Simulation summary

formula; space group; method; mass density [g cm⁻³]; E_compound − E_competing phases [meV/atom]; cohesive energy Ec [eV per atom]; DOS at EF [per eV per atom]
ZrNiH; Cmcm; r2SCAN+rVV10; 7.38; 82; 4.88; 0.45